Calculated properties

| Formula | Symmetry | Method | Allen-Dynes logarithmic average frequency ω_ln calculated with the r2SCAN functional [meV] | Intrinsic London penetration depth [nm] | Clean-limit coherence length (r2SCAN) [nm] | r2SCAN superconducting gap anisotropy on the Fermi surface [%] | r2SCAN product λ⟨ω²⟩ of EPC constant and mean square phonon frequency [meV²] |
|---|---|---|---|---|---|---|---|
| Tc8RhGe | Amm2 | r²SCAN | 19.4 | 83 | 33 | 29 | 326 |